r2SCAN with HSE06 band edges run on SnGa4O7 (Pmn2_1, No. 31), Sb_Sn, optimal growth conditions for forming the defect (remark: further charges may be stable) finished: defect formation energy with E_F halfway between the VBM and CBM = 0.99 eV